W₂SrO₆ [C2/m, #12]; HSE06; magnetic moment: 0.00 μB per formula unit
diborane(6) [P2₁/c, #14]; r²SCAN+D4; total magnetic moment: 0.00 μB/formula unit